According to PET-OMAD-S (machine-learned potential), rhombohedral Hf2InN (R3m, no. 160) has a lowest q = 0 optical phonon frequency ν_opt (minus sign if imaginary) of 71.36 1/cm. At the DFT-PBEsol level, MoSi2-type Zr2Pd (I4/mmm, no. 139) shows a lowest q = 0 optical phonon frequency ν_opt (minus sign if imaginary) of 120.8 1/cm. At the DFT-r2SCAN level, trigonal MgGeTeO6 (P312, no. 149) shows a lowest q = 0 optical phonon frequency ν_opt (minus sign if imaginary) of 155.5 1/cm, an orientationally averaged electronic relative permittivity εr,∞ of 3.464, an orientationally averaged refractive index in the long-wavelength limit of 1.861 and a double refraction (ne − no) of -0.192. At the optB88-vdW level, trigonal HfPtS4 (P-3m1, no. 164) shows a lowest q = 0 optical phonon frequency ν_opt (minus sign if imaginary) of 28.35 1/cm. According to PET-MAD-S 1.6 (machine-learned potential), monoclinic Fr2Na3Cl5 (C2/m, no. 12) has a lowest q = 0 optical phonon frequency ν_opt (minus sign if imaginary) of 37.87 1/cm. At the DFT-r2SCAN level, BaSiN2 (I-42d) (+2.4% biaxial strain in the (110) plane, other dimensions held) shows a lowest q = 0 optical phonon frequency ν_opt (minus sign if imaginary) of 68.45 1/cm, an orientationally averaged electronic relative permittivity εr,∞ of 5.625 and an orientationally averaged refractive index in the long-wavelength limit of 2.372. At the DFT-PBEsol level, monoclinic Cd8S6TeSe (Pm, no. 6) shows a lowest q = 0 optical phonon frequency ν_opt (minus sign if imaginary) of 34.79 1/cm. At the DFT-PBEsol level, orthorhombic MgSiN2 (Pna21, no. 33) shows a lowest q = 0 optical phonon frequency ν_opt (minus sign if imaginary) of 212.1 1/cm, an orientationally averaged electronic relative permittivity εr,∞ of 4.418 and an orientationally averaged refractive index in the long-wavelength limit of 2.102. At the DFT-PBEsol level, monoclinic K2HOCl (P21/m, no. 11) (-1% uniaxial strain parallel to [001]) shows a lowest q = 0 optical phonon frequency ν_opt (minus sign if imaginary) of 57.29 1/cm, an orientationally averaged electronic relative permittivity εr,∞ of 2.433 and an orientationally averaged refractive index in the long-wavelength limit of 1.560. According to SevenNet-l3i5 (machine-learned potential), rhombohedral Ga3Al2N4P (R3m, no. 160) has a lowest q = 0 optical phonon frequency ν_opt (minus sign if imaginary) of 48.24 1/cm. At the PET-OMat-S (machine-learned potential) level, tetragonal KNiF2Cl2 (P4/mmm, no. 123) shows a lowest q = 0 optical phonon frequency ν_opt (minus sign if imaginary) of 69.67 1/cm. At the DFT-PBEsol level, monoclinic Sc5Nb2O12 (C2/m, no. 12) (biaxially strained by -1.5% in the (100) plane, cell otherwise fixed) shows a lowest q = 0 optical phonon frequency ν_opt (minus sign if imaginary) of 87.60 1/cm. At the DFT-r2SCAN level, tetragonal Mg2GeSiAs4 (I-42m, no. 121) shows a lowest q = 0 optical phonon frequency ν_opt (minus sign if imaginary) of 77.97 1/cm. According to DFT-r2SCAN, cubic Co3AgC (Pm-3m, no. 221) (remark: doubtful) has a lowest q = 0 optical phonon frequency ν_opt (minus sign if imaginary) of 138.5 1/cm. According to DFT-HSE06, tetragonal TaNi (P4/nmm, no. 129) (biaxially strained by +1.5% in the (001) plane, cell otherwise fixed) has a lowest q = 0 optical phonon frequency ν_opt (minus sign if imaginary) of 139.9 1/cm. According to DFT-PBEsol, cubic Al2RuCu (Fm-3m, no. 225) has a lowest q = 0 optical phonon frequency ν_opt (minus sign if imaginary) of 155.7 1/cm, an electron-phonon interaction constant lambda of 0.348 and an electron MFP at 300 K of 9.549 nm. At the DFT-HSE06 level, tetragonal TaIr2Ni (P4/mmm, no. 123) shows a lowest q = 0 optical phonon frequency ν_opt (minus sign if imaginary) of 121.6 1/cm. According to DFT-PBEsol, tetragonal CuSc3N2S2 (P-4m2, no. 115) (in the unit cell of CuIn3N2S2) has a lowest q = 0 optical phonon frequency ν_opt (minus sign if imaginary) of 63.69 1/cm. At the DFT-PBEsol level, cubic Rb2BiIO6 (Fm-3m, no. 225) shows a lowest q = 0 optical phonon frequency ν_opt (minus sign if imaginary) of 100.8 1/cm and a double refraction (ne − no) of 0.000. At the DFT-PBEsol level, orthorhombic Ti3As4 (Pnma, no. 62) shows a lowest q = 0 optical phonon frequency ν_opt (minus sign if imaginary) of 48.41 1/cm. According to HSE12s, orthorhombic VWRhPt (Pmmm, no. 47) has a lowest q = 0 optical phonon frequency ν_opt (minus sign if imaginary) of 119.8 1/cm. According to DFT-r2SCAN, tetragonal MgWRh2 (P4/mmm, no. 123) (biaxially strained by +3% in the (100) plane) has a lowest q = 0 optical phonon frequency ν_opt (minus sign if imaginary) of 120.8 1/cm. At the DFT-HSE06 level, tetragonal BaWO4 (+2.4% [110]/[001] shear strain) shows a lowest q = 0 optical phonon frequency ν_opt (minus sign if imaginary) of 64.31 1/cm. According to DFT-PBEsol, rhombohedral Pt2Pb3Se2Te3 (R3m, no. 160) has a lowest q = 0 optical phonon frequency ν_opt (minus sign if imaginary) of 31.28 1/cm. At the DFT-r2SCAN level, tetragonal Ga5P2As2Sb (I-4m2, no. 119) shows a lowest q = 0 optical phonon frequency ν_opt (minus sign if imaginary) of 55.69 1/cm, a mean κ_lat (T = 300 K) of 26.55 W m⁻¹ K⁻¹, a lattice thermal conductivity κ⊥ (normal to c) at 300 K of 31.01 W m⁻¹ K⁻¹ and a lattice thermal conductivity (κxx + κyy + κzz)/3 at 300 K with one isotope per element of 27.19 W m⁻¹ K⁻¹. According to HSEsol, cubic Fe7Ni (Im-3m, no. 229) has a lowest q = 0 optical phonon frequency ν_opt (minus sign if imaginary) of 146.8 1/cm. According to PET-OMat-S (machine-learned potential), tetragonal AgAl7 (P4/mmm, no. 123) has a lowest q = 0 optical phonon frequency ν_opt (minus sign if imaginary) of 56.28 1/cm. According to HSE06+D3(BJ), orthorhombic HgI (Cmme, no. 67) has a lowest q = 0 optical phonon frequency ν_opt (minus sign if imaginary) of -101.7 1/cm. At the DFT-PBEsol level, tetragonal TiV2Ga4 (I4/mmm, no. 139) shows a lowest q = 0 optical phonon frequency ν_opt (minus sign if imaginary) of 101.8 1/cm. At the DFT-HSE06 level, TiRu2Ni (P4/mmm) shows a lowest q = 0 optical phonon frequency ν_opt (minus sign if imaginary) of 123.7 1/cm. At the MACE-MPA-0 (machine-learned potential) level, trigonal HgZn3STe3 (P3m1, no. 156) (biaxially strained by +1.6% in the (10-10) plane) shows a lowest q = 0 optical phonon frequency ν_opt (minus sign if imaginary) of 25.52 1/cm. At the DFT-PBEsol level, cubic MgY3N (Pm-3m, no. 221) (biaxially strained by -1.5% in the (001) plane) shows a lowest q = 0 optical phonon frequency ν_opt (minus sign if imaginary) of 118.6 1/cm.